First-principles data

Calculations on Rb3Bi2InS6 [C2/m] with r2SCAN+rVV10 yield an effective hole mass parallel to b of 0.93 m₀, a hole mass 2° off the a-axis of 0.99 m₀ and a hole eff. mass (2° from ab-plane normal) of 13 m₀. With r2SCAN+rVV10, we obtain for monoclinic Th6PSe3S2 [C2/m, monoclinic] a real permittivity ε′ at 633 nm of -8.8 and an imaginary part of the dielectric constant at a wavelength of 633 nm of 5.4. With r2SCAN+rVV10, we obtain for Pm-3m BaZrO3(100) on I-4 ZnGa2Te4(100) a work of separation per unit area of 0.300 J m-2, a shortest nearest-neighbour distance across the interface of 2.89 Å and an interface dipole Δ of -1.13 eV. Calculations on orthorhombic RuI3Cl [Cmcm, orthorhombic] with r2SCAN+rVV10 yield an effective mass of holes in the c direction of 0.88 m₀, a hole effective mass along [100] of 1.1 m₀ and an effective hole mass parallel to b of 7.6 m₀. With r2SCAN+rVV10, we obtain for an YZn(100) [Pm-3m]/Ru(10-11) [P63/mmc] junction a work of separation per unit area of 4.21 J m-2, a shortest nearest-neighbour distance across the interface of 2.44 Å and a work function difference (film minus the substrate) of -0.674 eV. Calculations on rhombohedral Cd3Mg2Se3Te2 [R3m, rhombohedral] (-4.5% isotropic strain within the (10-10) plane) with DFT (r2SCAN) yield a volume per atom of 29.0 Å³ per atom. With r2SCAN+rVV10, we obtain for monoclinic PuYI4 [P2/m, monoclinic] a minimum yttrium–iodine bond distance d_min of 3.08 Å and a minimum plutonium–iodine bond distance d_min of 3.16 Å. Calculations on Sc3RhGa3Sn2 [P-62m] with DFT (r2SCAN) yield a V_zz at the Ga nucleus of -9.06 ×10²¹ V/m², a (V_xx − V_yy)/V_zz at the Ga site of 0.04, a magnitude of the Ga quadrupole coupling constant of 37.5 MHz, a highest Ga NQR frequency of 18.7 MHz, a V_zz at the Sn nucleus of -13.3 ×10²¹ V/m² and a (V_xx − V_yy)/V_zz at the Sn site of 0.00. Calculations on CaRhSi [P4/nmm] with DFT-PBEsol yield a C33 of 78.85 GPa, a C44 of 45.69 GPa, a Poisson's ratio (Hill) of 0.225, a polycrystalline longitudinal sound velocity of 5.436 km s⁻¹, a v_t (polycrystal) of 3.237 km s⁻¹ and a θ_D^el of 398.9 K. With r2SCAN+rVV10, we obtain for CaInGaBi [Pmmm] a maximum ρλ over the transport axes of 13.7 ×10⁻¹⁶ Ω m². With DFT (r2SCAN), we obtain for SrAg6Sn6 [Immm] a bandwidth of hyperbolic dispersion of 0.00 eV and an average interband contribution to Im(ε) in the 800–2500 nm range of 54. With DFT (r2SCAN), we obtain for tetragonal Y4AsTe3 [I4/mmm, tetragonal] a density of electronic states g(E) within roughly 0.2 eV on either side of the Fermi level of 0.413 states/eV per atom.